r2SCAN+U run on Na₂FeU₂(C₂O₄)₆·4H₂O (space group P1̄) finished: field gradient Vzz (Na) = 1.05 ×10²¹ V/m², field gradient's asymmetry (Na) = 0.68, quadrupole coupling size (Na) = 2.65 MHz, highest NQR line (Na) = 1.42 MHz, field gradient Vzz (Fe) = 20.7 ×10²¹ V/m², field gradient's asymmetry (Fe) = 0.08
r2SCAN+U run on CuMgSi2O6 (space group C2/c) finished: field gradient Vzz (Cu) = 23.6 ×10²¹ V/m², field gradient's asymmetry (Cu) = 0.19, quadrupole coupling size (Cu) = 126 MHz, highest NQR line (Cu) = 63.2 MHz, field gradient Vzz (Mg) = -3.63 ×10²¹ V/m², field gradient's asymmetry (Mg) = 0.08
r2SCAN+U+rVV10 run on Cs₂RbMn₂Br₇ (space group I4/mmm) finished: field gradient Vzz (Cs) = -0.78 ×10²¹ V/m², field gradient's asymmetry (Cs) = 0.00, quadrupole coupling size (Cs) = 0.065 MHz, highest NQR line (Cs) = 0.014 MHz, field gradient Vzz (Rb) = 0.36 ×10²¹ V/m², field gradient's asymmetry (Rb) = 0.00
r²SCAN run on Ru4ZnSi3 (space group P4/mmm) finished: field gradient Vzz (Ru) = -1.50 ×10²¹ V/m², field gradient's asymmetry (Ru) = 0.39, quadrupole coupling size (Ru) = 16.7 MHz, highest NQR line (Ru) = 4.88 MHz, field gradient Vzz (Zn) = -0.37 ×10²¹ V/m², field gradient's asymmetry (Zn) = 0.00
r²SCAN run on YbAuCd (space group Pnma) finished: field gradient Vzz (Cd) = -6.16 ×10²¹ V/m², field gradient's asymmetry (Cd) = 0.12
r²SCAN run on Ac2ClF5 (space group Immm) finished: field gradient Vzz (Ac) = 24.5 ×10²¹ V/m², field gradient's asymmetry (Ac) = 0.47, field gradient Vzz (Cl) = -5.31 ×10²¹ V/m², field gradient's asymmetry (Cl) = 0.05, quadrupole coupling size (Cl) = 10.5 MHz, highest NQR line (Cl) = 5.24 MHz
r²SCAN run on TiNbP (space group Pnma) finished: field gradient Vzz (Ti) = -1.34 ×10²¹ V/m², field gradient's asymmetry (Ti) = 0.91, quadrupole coupling size (Ti) = 7.97 MHz, highest NQR line (Ti) = 1.56 MHz, field gradient Vzz (Nb) = -1.98 ×10²¹ V/m², field gradient's asymmetry (Nb) = 0.37
r²SCAN run on Ni₆InBi (space group P4/mmm) finished: field gradient Vzz (In) = -0.22 ×10²¹ V/m², field gradient's asymmetry (In) = 0.00, quadrupole coupling size (In) = 4.19 MHz, highest NQR line (In) = 0.698 MHz, field gradient Vzz (Bi) = 4.66 ×10²¹ V/m², field gradient's asymmetry (Bi) = 0.00